Simulation summary

Gd-155 Mossbauer data on tetragonal AlPt2GdSi (space group P4/nmm) was studied in r2SCAN, where its Gd isomer shift relative to the SmPd3 source equals 0.54 mm/s, its Gd quadrupole coupling constant equals 3.93 mm/s, its principal component of the electric field gradient at the gadolinium site equals 8.94 ×10²¹ V/m² and its ηQ(Gd) equals 0.02.
Within r2SCAN, Gd-155 Mossbauer data on hexagonal Cd2Gd (space group P6/mmm) is found to have a Gd isomer shift relative to the SmPd3 source of 0.43 mm/s, a Gd quadrupole coupling constant of -2.75 mm/s, a principal component of the electric field gradient at the gadolinium site of -6.25 ×10²¹ V/m² and a ηQ(Gd) of 0.00.
Within r2SCAN+rVV10, Gd-155 Mossbauer data on rhombohedral Gd2TeI2 (space group R-3m) is found to have a Gd isomer shift relative to the SmPd3 source of 0.74 mm/s, a Gd quadrupole coupling constant of 0.49 mm/s, a principal component of the electric field gradient at the gadolinium site of 1.11 ×10²¹ V/m² and a ηQ(Gd) of 0.97.